r2SCAN+U run on Cu2ScCrO4 (P-3m1) finished: first moment of the normalized copper partial phonon density of states = 159 1/cm, first moment of the normalized scandium partial phonon density of states = 294 1/cm, first moment of the normalized chromium partial phonon density of states = 300 1/cm, first moment of the normalized oxygen partial phonon density of states = 483 1/cm
r2SCAN+rVV10 with HSE06 band edges run on orthorhombic Cd2ZnSe3 (cadmium zinc selenide) (Imm2, no. 44), Li incorporated on the Cd sublattice (Li_{Cd}), at the allowed chemical potentials that minimize its formation energy (remark: further charges may be stable) finished: defect formation energy at mid-gap = 0.27 eV
r2SCAN run on monoclinic AgBa2O8P2 (C2/m, no. 12) finished: zz component of the Ag electric-field-gradient tensor in its principal axis system = 5.65 ×10²¹ V/m², silver electric field gradient (EFG) asymmetry parameter = 0.55, zz component of the Ba electric-field-gradient tensor in its principal axis system = 6.89 ×10²¹ V/m², barium electric field gradient (EFG) asymmetry parameter = 0.51, magnitude of CQ(Ba) = 39.3 MHz, highest NQR transition frequency for Ba = 20.5 MHz
r2SCAN run on orthorhombic Y2CrNiSi4 (yttrium chromium nickel silicide) (Pmmn, no. 59) finished: G = 69 GPa, elastic modulus = 172 GPa